With PBEsol, we obtain for RuRh2 (space group I4/mmm) a unit-cell volume (6 atoms) of 80.68 Å³.

With r2SCAN, we obtain for cubic double perovskite barium magnesium tungstate a unit-cell volume of 534.0 Å³, a number of atoms in the cell of 40 and a volume per atom of 13.35 Å³.

Calculations on tetragonal ZrPt5As (space group P4/mmm, #123) with r2SCAN yield a unit-cell volume of 116.5 Å³ and a number of atoms in the cell of 7.

Calculations on Zn5S3Te2 (space group I-4m2) with PET-MAD-S 1.6 (machine-learned potential) yield a unit-cell volume (20 atoms) of 458.2 Å³.